First-principles data

## SrLaSn₆ (R3̄m, no. 166)
r²SCAN results
5d-projected electron count per La site in the occupied bands: 2.3
DOS-weighted average of E − EF over occupied La 5d states: -2.73 eV
4f-projected electron count per La site in the occupied bands: 0.2
DOS-weighted average of E − EF over occupied La 4f states: -1.21 eV
5s-projected electron count per Sn site in the occupied bands: 1.6
DOS-weighted average of E − EF over occupied Sn 5s states: -6.93 eV

## 2H-MoS₂ (P6₃/mmc, no. 194), Nb incorporated on the Mo sublattice, in the growth limit that most favours this defect
r2SCAN+rVV10 with HSE06 band edges results
remark: The perfect crystal gains by a distortion that a defect or a carrier set off in another calculation, so it is probably unstable at 0 K, and these numbers are for the undistorted form
defect formation energy ΔHD,q (q = 0, EF = EV): 0.31 eV
defect formation energy ΔHD,q (q = -1, EF = EV): 0.40 eV

## CsK₂Mn₃(P₂O₇)₂Cl (P2/c, no. 13)
r2SCAN+U results
molecular-field ordering temperature: 41 K
Curie–Weiss temperature: -28 K
total magnon bandwidth W_mag: 4.4 meV
maximum magnon velocity: 1.4 km s⁻¹
lowest magnon velocity: 0.26 km s⁻¹

## ilmenite-type MnGeO₃ (R3̄, no. 148)
r²SCAN results
shear modulus of elasticity: 65 GPa
Young modulus: 174 GPa

## PdFe₈Pt₃ (P2/m, no. 10)
PET-OMat-S (machine-learned potential) results
cell volume per atom: 13.3 Å³ per atom

## Hf3Au6Zn2Ga (Immm)
r2SCAN+rVV10 results
density of states N(E) averaged over approximately EF ± 0.4 eV: 0.310 states/eV per atom

## MoZn₂Al (P4/mmm, no. 123)
r²SCAN results
density of states at the Fermi level: 0.49 per eV per atom

## Sc3Si (Pnma), (110) surface, 8.2 Å film
GGA-PBEsol results
surface energy per unit area: 1.49 J/m²

## La₂Rh₂Ga (C2/c, no. 15)
r²SCAN results
interband imaginary permittivity ε″ at 0.5 eV: 78
interband imaginary permittivity ε″ at 0.75 eV: 48
interband imaginary permittivity ε″ at 1 eV: 33
interband imaginary permittivity ε″ at 1.25 eV: 28
interband imaginary permittivity ε″ at 1.5 eV: 25
interband imaginary permittivity ε″ at 2 eV: 19

## TiVMoIr (F-43m)
r²SCAN results
shear modulus of elasticity: 120 GPa
Young modulus: 311 GPa
lateral contraction ratio ν: 0.29
crystallographic density Dx: 11.1 g/cc
bulk modulus −V(∂P/∂V): 248 GPa
Ranganathan–Ostoja-Starzewski anisotropy index: 0.37

## Mg₄SiS₆ (Cc, no. 9)
r²SCAN results
remark: signs depend on the cell's orientation
piezoelectric strain coefficient d31: -4.4 pC/N
piezoelectric strain coefficient d32: -4.9 pC/N
piezoelectric strain coefficient d33: 6.2 pC/N
piezoelectric strain coefficient d35: 0.6 pC/N

## Co2FeGe (P4/mmm)
r²SCAN results
elastic tensor component C11: 351 GPa
elastic tensor component C12: 94.9 GPa
elastic tensor component C13: 152 GPa
elastic tensor component C33: 285 GPa
elastic tensor component C44: 130 GPa
elastic tensor component C66: 69.8 GPa

## HfTiW₄N₂ (P4mm, no. 99), periodic 1/1 multilayer
TM results
remark: doubtful: it includes the strain energy of another functional's geometry
formation energy from the elements: -0.81 eV atom⁻¹

## cubic SrHg(110) deposited on orthorhombic Al₂TiO₅(010)
r2SCAN+rVV10 results
shortest nearest-neighbor distance across the interface: 2.53 Å
interface dipole potential step ΔV: -1.85 eV

## Sc4Ge2N (I4/mmm)
PET-OMat-S (machine-learned potential) results
formation energy from the elements: -1.11 eV atom⁻¹

## CdPb₂ZnO₄ (Imm2, no. 44)
HSE results
remark: doubtful: it relaxed to a cell whose proportions differ from the given one's by over 8%
calculated Eg (direct): 2.822 eV
orientationally averaged effective hole mass (harmonic average): 1.229 mₑ

## ScV₄Mn₅ (P4/mmm, no. 123)
r2SCAN + spin-orbit coupling results
spin magnetization μ₀M: 0.38 T

## MnSc₂TeO₈ (Cmmm, no. 65), at 300 kelvin
r2SCAN+U results
frequency at which the normalised accumulated lattice thermal conductivity reaches 50%: 99 1/cm
frequency at which the normalised accumulated lattice thermal conductivity reaches 90%: 265 1/cm

## TaVRh₂ (P4/mmm, no. 123)
MS-B86bl results
cell volume per atom: 14.5 Å³ per atom

## HgCdO2 (R-3m)
r²SCAN results
nearest-neighbour bond length d(Hg–O): 1.97 Å
nearest-neighbour bond length d(Cd–O): 2.31 Å

## Mg3Pd6Zn (P21/m)
r²SCAN results
Bader volume averaged over Mg sites: 5.4 Å^3
Bader volume averaged over Pd sites: 20.6 Å^3
Bader volume averaged over Zn sites: 11.7 Å^3

## SrZr4(AsO4)6 (R-3), Si on As's site
HSE results
trap level Et − Ev (0/−): 1.30 eV
trap depth Ec − Et (0/−): 5.11 eV

## NaPtF₆ (R3̄, no. 148)
r²SCAN results
absolute local spin moment on Pt including SOC: 0.21 Bohr magnetons
total spin magnetization with SOC: 0.52 μB per formula unit

## KInSe2 (C2/c)
r2SCAN + spin-orbit coupling results
hole-band spin splitting: 0.00 meV
VB spin-splitting coefficient α: 0.00 eV Å
spin-splitting energy ΔE (CB): 0.00 meV
linear spin-splitting coefficient of the conduction band: 0.00 eV Å